Simulation summary

Calculations on CrV2CN2 (Fmmm) (+1% biaxial strain in the (001) plane, other dimensions held) with BEEF-vdW yield a density of states N(E) averaged over approximately E_F ± 0.4 eV of 0.716 states/eV per atom and a maximum local spin moment of 1.587 μ_B.